Computed values

Fr2KAs in P63/mmc, hexagonal; r²SCAN+rVV10; K–As nearest-neighbor distance: 3.41 Å; nearest-neighbour spacing d(Fr–Fr): 3.92 Å
YCo2SiC in Cmcm, orthorhombic; r2SCAN; ω_max(Γ) without LO-TO splitting: 919 cm^-1; frequency of the lowest-lying optical mode: 151 cm^-1; Y vibrational wavenumber (in phase with its own images): 179.1 cm^-1
CsK2Tl3F6 in C2/m, monoclinic; r2SCAN; theoretical band gap: 3.62 eV
K2SnSeTe in P21/m, monoclinic, uniaxial strain ε = +2.25% along [010]; PET-OMAD-S (machine-learned potential); cell volume per atom: 38.8 Å^3/atom